Calculated properties

crystal	symmetry	functional	r2SCAN-calculated gap in the absence of spin-orbit effects [eV]
La₂CoAlO₆	R3̄, No. 148	r²SCAN	1.76
Rb₂AsCl₅	I4mm, No. 107	r²SCAN	3.43
K2CaTiO4	Pmn21	r²SCAN	4.05
C₈H₂₁O₄PS	P1̄, No. 2	r²SCAN	5.98
Tl₃InO₆	R3̄, No. 148	r²SCAN	0.09
GaSiSe3	P-31m	r²SCAN	1.20